Formula	Symmetry	System	Method	Remark	Result
trigonal CsO8S2Y	P-3, No. 147	-	r2SCAN	-	mean electron effective mass 1.90 electron masses
AlB2-type YB2	P6/mmm	-	optB88-vdW	-	formation energy -0.64 eV per atom
tetragonal AlInP2	P-4m2, No. 115	substitutional magnesium on the aluminum site (Mg_Al), growth conditions most conducive to defect formation	r²SCAN with HSE06 band edges	-	formation energy with Fermi level at valence band top (charge 0) 1.30 eV; formation energy with Fermi level at valence band top (charge -1) 1.37 eV
hexagonal La2O3	-	silicon diffusing interstitially, q=0	r2SCAN	this method missed its lab check	migration barrier (within the (0 0 1) plane) 0.98 eV